Calculated properties

When Au₇Pt₃(112̄) surface [C2/m] is calculated with DFT-r2SCAN, the ΔE_ads of undissociated N₂ at the r²SCAN level is -0.42 eV. We ran DFT-PBEsol on Ag₃Pt [Pm3̄m] and found that its crystal density is 13.39 g/cm³, its average nearest-neighbor distance ⟨d_NN⟩ is 2.833 Å, its a-axis lattice constant is 4.007 Å and its mean distance d_avg of the 12 nearest atoms from the Ag site is 2.833 Å. We ran r²SCAN+rVV10 on C₁₄H₂₁NO₄ [P1̄] and found that its d_NN(C–H) is 1.08 Å, its d_NN(O–N) is 1.28 Å, its d_NN(C–O) is 1.35 Å and its smallest carbon–carbon separation d_min is 1.39 Å. When Li on Ca's site in Ca2Sb2O7 [Imma] (site 4a at 0 0 0) is calculated with r²SCAN with HSE06 band edges (remark: further charges may be stable), the transition level ε(0/-) measured from the VBM is 1.23 eV and the transition level ε(0/-) measured down from the CBM is 2.56 eV. When AuPt₄CrP [P4/mmm] (cell parameters taken from CrPt₄CoP) is calculated with DFT-r2SCAN, the K_0 is 281 GPa. We ran r²SCAN+rVV10 on Ca5SnSe6 [C2/m] and found that its average electron effective mass is 0.43 mₑ. When C₆H₄N₂O₂S [P2₁/c] is calculated with DFT-HSE06, the theoretical minimum direct energy gap is 3.58 eV and the theoretical band gap with SOC is 3.58 eV. We ran DFT-r2SCAN on Al₂PdNi₃Ti₂ [P4̄m2] and found that its absorptive part of the interband relative permittivity at 0.5 eV is 41, its absorptive part of the interband relative permittivity at 0.75 eV is 42, its absorptive part of the interband relative permittivity at 1 eV is 26, its absorptive part of the interband relative permittivity at 1.25 eV is 14, its absorptive part of the interband relative permittivity at 1.5 eV is 13 and its absorptive part of the interband relative permittivity at 2 eV is 16. When a-Al₂₇.₃Ba₈.₈Si₇.₉O₃₇N₁₉ is calculated with r²SCAN+rVV10 (remark: a learned potential made the glass), the electronic dielectric constant is 3.34 and the static permittivity ε_s is 10.4. We ran HSE06, on the structure from r²SCAN on La2Ti4O11 [R-3c] and found that its high-frequency dielectric constant (HSE06) is 5.54. When Zn₁₁NiBa [C2/m] is calculated with DFT-r2SCAN, the plasma frequency is 4.80 eV, the √⟨v_F²⟩ is 5.62 ×10⁵ m/s, the bulk resistivity × electron mean free path is 13.3 ×10⁻¹⁶ Ω m², the minimum plasma frequency is 4.33 eV, the maximum plasma frequency is 5.51 eV and the resistivity scaling figure of merit ρλ for the best axis is 10.7 ×10⁻¹⁶ Ω m². When CaLaGaO4 [Pnma] (at 600 K) is calculated with DFT-r2SCAN, the cutoff frequency for 50% of the phonon heat transport in 100 nm grains is 67 cm^-1 and the cutoff frequency for 90% of the phonon heat transport in 100 nm grains is 204 cm^-1.